According to rev-vdW-DF2, NTe (#63) has a unit-cell volume of 152.8 Å³ and a number of formula units Z of 4.